r²SCAN run on Mg3CuAl3Si2 in No. 189 finished: lightness (L*) = 81, CIE a* = 7, CIE b* = -5, chroma C* = 9
r²SCAN run on Pt9InSn2 in No. 123 finished: lightness (L*) = 85, CIE a* = -4, CIE b* = 5, chroma C* = 6
r²SCAN run on Hf2VAl3 in No. 194 finished: lightness (L*) = 78, CIE a* = -1, CIE b* = 2, chroma C* = 2
r²SCAN run on Zr3Ni20B6 in Fm-3m finished: lightness (L*) = 80, CIE a* = -1, CIE b* = 7, chroma C* = 7
r²SCAN run on Ba2Rh2In3 in No. 12 finished: lightness (L*) = 75, CIE a* = 0.00, CIE b* = -2, chroma C* = 2
r²SCAN run on Zr5BSb3 in No. 193 finished: lightness (L*) = 76, CIE a* = 0.00, CIE b* = 3, chroma C* = 3
r²SCAN run on Pd12P5 in No. 87 finished: lightness (L*) = 77, CIE a* = 1, CIE b* = 3, chroma C* = 3
r²SCAN run on LaZnSn in P-6m2 finished: lightness (L*) = 73, CIE a* = 1, CIE b* = -1, chroma C* = 2
r²SCAN run on TmPt2 in Fd-3m finished: lightness (L*) = 81, CIE a* = -6, CIE b* = -7, chroma C* = 9
r²SCAN run on Mg4Pd7Ga6 in Im-3m finished: lightness (L*) = 85, CIE a* = 2, CIE b* = 8, chroma C* = 8
r²SCAN run on ordered ZnGa0.5Al4.5 in No. 123 finished: lightness (L*) = 95, CIE a* = -1, CIE b* = -1, chroma C* = 2
r²SCAN run on Nb2RhIr3 in No. 65 finished: lightness (L*) = 83, CIE a* = 1, CIE b* = -1, chroma C* = 2